Simulation summary

NaPuAs2O7 in P1 | r2SCAN+U | magnitude of the spin contribution to the plutonium magnetic moment in the presence of SOC: 2.39 μB
Ta2VPd9 in P4/mmm | r²SCAN | magnitude of the spin contribution to the vanadium magnetic moment in the presence of SOC: 2.34 μB
CsCuPaTe3 in Cmcm | r2SCAN+rVV10 | magnitude of the spin contribution to the protactinium magnetic moment in the presence of SOC: 0.97 μB
ZnNiMnTe3 in P2_1/m | r2SCAN+rVV10 | magnitude of the spin contribution to the nickel magnetic moment in the presence of SOC: 0.48 μB | magnitude of the spin contribution to the manganese magnetic moment in the presence of SOC: 4.05 μB | total spin mag. moment incl. SO coupling: 3.46 μB per formula unit
Ce3AmV4O16 in P-4m2 | r2SCAN+U | magnitude of the spin contribution to the cerium magnetic moment in the presence of SOC: 0.89 μB | magnitude of the spin contribution to the americium magnetic moment in the presence of SOC: 5.35 μB | total spin mag. moment incl. SO coupling: 8.80 μB per formula unit
Li4RhIrO6 in C2 | r²SCAN | magnitude of the spin contribution to the rhodium magnetic moment in the presence of SOC: 0.25 μB | magnitude of the spin contribution to the iridium magnetic moment in the presence of SOC: 0.63 μB
NaCe2TaO6 in P2_1/c | r2SCAN+U | magnitude of the spin contribution to the cerium magnetic moment in the presence of SOC: 0.93 μB | total spin mag. moment incl. SO coupling: 1.98 μB per formula unit
Sr2CaPaO6 in P2_1/c | r²SCAN | magnitude of the spin contribution to the oxygen magnetic moment in the presence of SOC: 0.12 μB | total spin mag. moment incl. SO coupling: 0.80 μB per formula unit
Tl3MnCl6 in P-1 | r2SCAN+U+rVV10 | magnitude of the spin contribution to the manganese magnetic moment in the presence of SOC: 4.37 μB
HfPd2Zn3 in P4mm | r²SCAN | magnitude of the spin contribution to the hafnium magnetic moment in the presence of SOC: 0.23 μB | total spin mag. moment incl. SO coupling: 0.48 μB per formula unit
Na2TcI8 in C2/m | r2SCAN+rVV10 | magnitude of the spin contribution to the technetium magnetic moment in the presence of SOC: 2.34 μB
BaSrSb in P4/nmm | r2SCAN+rVV10 | magnitude of the spin contribution to the strontium magnetic moment in the presence of SOC: 0.21 μB
Tl3ScPu3S8 in R-3m | r2SCAN+rVV10 | magnitude of the spin contribution to the plutonium magnetic moment in the presence of SOC: 4.30 μB
W3Mn20C6 in R-3m | r²SCAN | magnitude of the spin contribution to the carbon magnetic moment in the presence of SOC: 0.16 μB
Rb2NpCl6 in Fm-3m | r2SCAN+rVV10 | magnitude of the spin contribution to the neptunium magnetic moment in the presence of SOC: 2.71 μB | total spin mag. moment incl. SO coupling: 2.87 μB per formula unit
LaNpCl6 in P-6 | r2SCAN+rVV10 | magnitude of the spin contribution to the neptunium magnetic moment in the presence of SOC: 3.63 μB
Sr2MnTaO6 in P2_1/c | r2SCAN+U | magnitude of the spin contribution to the manganese magnetic moment in the presence of SOC: 3.31 μB
TaCo4Rh in F-43m | r²SCAN | magnitude of the spin contribution to the tantalum magnetic moment in the presence of SOC: 0.35 μB | magnitude of the spin contribution to the cobalt magnetic moment in the presence of SOC: 1.87 μB | magnitude of the spin contribution to the rhodium magnetic moment in the presence of SOC: 0.56 μB | total spin mag. moment incl. SO coupling: 7.11 μB per formula unit
MnCuAu5 in P4/mmm | r²SCAN | magnitude of the spin contribution to the manganese magnetic moment in the presence of SOC: 4.39 μB
ScHfInAl in P4mm | r²SCAN | magnitude of the spin contribution to the scandium magnetic moment in the presence of SOC: 0.36 μB | total spin mag. moment incl. SO coupling: 0.57 μB per formula unit
Pd3Pt4 in Immm | r²SCAN | magnitude of the spin contribution to the palladium magnetic moment in the presence of SOC: 0.00 μB | magnitude of the spin contribution to the platinum magnetic moment in the presence of SOC: 0.00 μB | total spin mag. moment incl. SO coupling: 0.00 μB per formula unit
AgUCl6 in C2/m | r2SCAN+rVV10 | magnitude of the spin contribution to the uranium magnetic moment in the presence of SOC: 1.01 μB
CaMnSn in P4/nmm | r²SCAN | magnitude of the spin contribution to the manganese magnetic moment in the presence of SOC: 4.13 μB
FrNpF6 in P-1 | r2SCAN+U | magnitude of the spin contribution to the neptunium magnetic moment in the presence of SOC: 1.67 μB | total spin mag. moment incl. SO coupling: 1.90 μB per formula unit
Rb2PuF6 in P-3m1 | r2SCAN+U | magnitude of the spin contribution to the plutonium magnetic moment in the presence of SOC: 3.35 μB | total spin mag. moment incl. SO coupling: 3.86 μB per formula unit
Zr2MnAu in P4/mmm | r²SCAN | magnitude of the spin contribution to the zirconium magnetic moment in the presence of SOC: 0.55 μB | magnitude of the spin contribution to the manganese magnetic moment in the presence of SOC: 3.64 μB | total spin mag. moment incl. SO coupling: 1.90 μB per formula unit
TiMnCo2Pt2Al2 in P-4m2 | r²SCAN | magnitude of the spin contribution to the manganese magnetic moment in the presence of SOC: 3.76 μB | magnitude of the spin contribution to the cobalt magnetic moment in the presence of SOC: 1.58 μB | magnitude of the spin contribution to the platinum magnetic moment in the presence of SOC: 0.22 μB | total spin mag. moment incl. SO coupling: 6.99 μB per formula unit
Rb2AmCl6 in I4/m | r2SCAN+rVV10 | magnitude of the spin contribution to the americium magnetic moment in the presence of SOC: 4.81 μB
Ba2PuSbO6 in I4/m | r²SCAN | magnitude of the spin contribution to the plutonium magnetic moment in the presence of SOC: 4.18 μB | total spin mag. moment incl. SO coupling: 4.86 μB per formula unit
TlAc2CoO6 in P4mm | r2SCAN+U | magnitude of the spin contribution to the cobalt magnetic moment in the presence of SOC: 2.81 μB
CrCo2Pt3 in Cmmm | r²SCAN | magnitude of the spin contribution to the cobalt magnetic moment in the presence of SOC: 2.17 μB | magnitude of the spin contribution to the platinum magnetic moment in the presence of SOC: 0.22 μB | total spin mag. moment incl. SO coupling: 4.65 μB per formula unit
VAu2 in Immm | r²SCAN | magnitude of the spin contribution to the vanadium magnetic moment in the presence of SOC: 2.18 μB